Simulation summary

formula	symmetry	functional	result
Mg2CdZnSe4	Cm	vdW-DF-cx	unit cell volume 426.6 Å³; number of atoms in the cell 16
B4N3P	P3m1	DFT-LDA	unit cell volume 56.29 Å³; number of atoms in the cell 8
Ba₄AsTe₂Br	I4/mmm	PET-OMAD-S+D3(BJ) (machine-learned potential)	unit cell volume (Z = 2) 609.4 Å³
LiMgNiZn3	P63mc	HSE	unit cell volume 181.7 Å³; number of formula units Z 2
intermetallic Ho₂GdAl₂	Pnnm	PBE+U	unit cell volume (Z = 4) 517.6 Å³
MgZnO2	P4/mmm	rigid-ion Morse (force field)	unit cell volume 37.15 Å³; number of formula units Z 1; volume per atom 9.288 Å³
In₂VAsO₈	I-4	GGA-PBEsol	unit cell volume 261.8 Å³; number of formula units Z 2
gallium aluminum nitride (GaAlN₂)	R3m	r²SCAN	unit cell volume (hexagonal axes, 12 atoms) 131.0 Å³